DFT results

## TiMoMnRu3Ga2 (010) surface (space group #67)
GGA-PBEsol results
specific surface energy: 2.5 J/m2

## InSbSe (space group P-3m1), (01-12) surface
r2SCAN+rVV10 results
remark: perhaps lowered by a distortion
specific surface energy: 0.4 J/m2

## SbGaS2Te (010) surface (space group #9), 18.6 Å thin film
HISS results
remark: doubtful: it includes the strain energy of another functional's geometry
specific surface energy: 0.0 J/m2

## K6Pb2O5 (101) surface (space group #2), outermost layer O, subsurface 2 K
r²SCAN results
specific surface energy: 0.4 J/m2

## ThIrGa (20-21) surface (space group #189)
r²SCAN results
specific surface energy: 1.4 J/m2

## Fe3B2 (space group P4/mbm), (101) surface, 7.5 Å film
HSE results
remark: doubtful: it includes the strain energy of another functional's geometry
specific surface energy: 3.1 J/m2

## MnNiAl2 (103) surface (space group #123)
r²SCAN results
specific surface energy: 1.8 J/m2

## TaNbB (space group Cmcm), (001) surface, ending in TaNbB over TaNbB
r²SCAN results
specific surface energy: 3.1 J/m2